Calculated properties

Q: What does r2SCAN+U give for rhombohedral Mn2 Ni1 O24 P6 V3 (#146)?
A: The E_above_hull is 22 meV atom⁻¹ and the ρ_calc is 3.41 g/cm^3.

Measurements on Ba3 Ge1 O5 (tetragonal) find a refractive index of 1.91 (at 589 nm, greatest principal value).
Task: estimate the r2SCAN result for cubic Ba3 Ge1 O5 (#215).
Answer: powder d_eff 5.11 pm/V, maximum SHG coefficient d for parallel pump and harmonic polarizations 6.98 pm/V, index of refraction (n) 1.851 and Miller δ 0.357 pm/V

Task: estimate the r2SCAN result for LaInWO6 (P-31c).
Answer: theoretical lowest direct bandgap including spin-orbit interaction 3.15 eV

Q: What does r2SCAN give for rhombohedral F3 Ge1 (#148)?
A: The theoretical min. direct gap is 4.95 eV.

Q: What does r2SCAN+rVV10 give for triclinic C10H24Ga2I6P2 (#2)?
A: The enthalpy of formation is -0.28 eV atom⁻¹.

Q: What does HSE06 give for MgHgSn2As4 (I-4)?
A: The theoretical min. direct gap is 0.45 eV, the bandgap calculated with spin–orbit coupling (SOC) is 0.34 eV and the theoretical lowest direct bandgap including spin-orbit interaction is 0.34 eV.

Task: estimate the PBEsol result for tetragonal Co1 Ni3 Sc6 Zn2 (#107) (-0.8% biaxial strain in the (001) plane) (remark: without LO-TO splitting).
Answer: maximum zone-center phonon frequency (no LO-TO splitting) 277 cm-1

Q: What does r2SCAN+rVV10 with HSE06 band edges give for manganese substituting for gallium in hexagonal Ga1 K6 Na3 Sb4 (#194)?
A: The zero-phonon line for hole capture in charge state -1 is 0.87 eV, the dFC (hole capture, initial charge state -1) is 0.28 eV, the average phonon energy for hole capture in charge state -1 is 17 meV, the lower-bound Huang-Rhys factor for capture of a hole by the defect with charge -1 is 16.5, the ΔEb (classical, nonradiative hole capture, q = -1) is 0.32 eV and the peak photon energy emitted if hole capture by the -1 charge state is radiative is 0.59 eV.

Q: What does r2SCAN give for orthorhombic Al2 Sr3 Zn3 (#63)?
A: The bare Drude plasma energy is 3.02 eV, the minimum Drude plasma frequency over polarization directions is 2.14 eV, the lowest plasmon energy ħω_pl is 11.00 eV, the localized surface plasmon resonance quality factor −ε1/ε2 at 633 nm is 0.28, the solar absorptance αs (opaque) is 40 % and the T_vis of a 10 nm film is 28 %.

Q: What does r2SCAN+U give for β-VO(SO4)?
A: The first-neighbor distance r(S–O) is 1.47 Å and the first-neighbor distance r(V–O) is 1.61 Å.

Task: estimate the CAM-B3LYP result for monoclinic As1 I1 Te1 (#11) (+2.4% biaxial strain in the (100) plane, other dimensions held).
Answer: theoretical bandgap 3.52 eV

Task: estimate the r2SCAN+SOC result for KLaSiS4 (P21/m).
Answer: spin-orbit-induced spin splitting in the valence band 0.00 meV, spin-splitting coefficient αVB 0.00 eV Å, conduction-band spin splitting 0.00 meV and conduction-band spin-splitting constant α 0.00 eV Å

Q: What does WC give for trigonal C1 Ga2 Hf4 N1 (#164) (remark: doubtful: it includes the strain energy of another functional's geometry)?
A: The enthalpy of formation is -1.01 eV atom⁻¹.

Q: What does PBEsol give for monoclinic Ba4 Br1 I4 P1 (#12) (-1.6% biaxial strain in the (100) plane)?
A: The lowest optical phonon frequency at Γ (imaginary shown as negative) is 15.35 cm-1, the one-third of the trace of the high-frequency dielectric tensor is 4.410 and the long-wavelength index of refraction (isotropic average) is 2.100.

Task: estimate the HSE06+SOC result for free holes in orthorhombic B1 N1 (#42).
Answer: peak τ-scaled power factor σS²/τ at 300 K 9.8 ×10¹⁰ W/(m K² s), peak τ-scaled power factor σS²/τ at 600 K 34 ×10¹⁰ W/(m K² s) and peak τ-scaled power factor σS²/τ at 900 K 68 ×10¹⁰ W/(m K² s)

Task: estimate the r2SCAN result for tetragonal perovskite PbTiO3.
Answer: effective mass of electrons in the (001) plane 0.69 m₀